{"formula": "Ba3HfO5", "sg": "No. 140", "xc": "DFT (r2SCAN)", "magnetic moment [μB per formula unit]": 0.00}